DFT results

Within MN12-SX, GaAl3SeTe5 [Pm] (on the lattice of GaSb3SeTe5) is found to have a calculated energy band gap of 0.8 eV.
Within r2SCAN+rVV10, ZnN2H4Te [P1] is found to have a calculated energy band gap of 2.8 eV.
Cu5Au5Sn2 [P2] (at p = 5 GPa) was studied in HSEsol, where its calculated energy band gap equals 0.0 eV.
Within HSE, Rb2SeOF4 [Cmcm] is found to have a calculated energy band gap of 6.8 eV.
RbTbCdTe3 [Cmcm] was studied in r2SCAN+rVV10 (remark: 4f levels left out), where its calculated energy band gap equals 1.8 eV.
Within GW (G0W0@PBEsol), TlAsF6 (thallium hexafluoroarsenate) [R-3] ((11-20) plane strained biaxially by -3%) is found to have a calculated energy band gap of 8.4 eV.
Na2NiIrO4 [P2/m] was studied in HSE, where its calculated energy band gap equals 1.5 eV.
CePdSn [Pnma] was studied in r²SCAN, where its calculated energy band gap equals 0.0 eV.
ZrCo3B [Pm-3m] (on the lattice of ZrRh3B) was studied in HSE, where its calculated energy band gap equals 0.0 eV.
Within HSE, MnCrTe3 [R-3] is found to have a calculated energy band gap of 0.0 eV.
Within r²SCAN, VCo6Ge6 [P6/mmm] (in the unit cell of HfCo6Ge6) is found to have a calculated energy band gap of 0.0 eV.
Within r²SCAN, AgSbH4F2 [I4/mmm] (remark: doubtful) is found to have a calculated energy band gap of 0.0 eV.